First-principles data

r2SCAN+rVV10 predicts that amorphous Zr95La5 oxynitride with 20% N (remark: a learned potential made the glass) has a mean Born charge (La) of 4.39 e, a mean Born charge (N) of -3.36 e, a mean Born charge (O) of -2.69 e and a mean Born charge (Zr) of 5.09 e. r2SCAN+rVV10 gives melt-quenched amorphous SiO$_{2}$-La$_{2}$O$_{3}$-TeO$_{2}$ (molar ratio 38.7:7.5:53.8) (remark: a learned potential made the glass) a mean Born charge (La) of 4.21 e, a mean Born charge (O) of -2.01 e, a mean Born charge (Si) of 3.55 e and a mean Born charge (Te) of 4.00 e.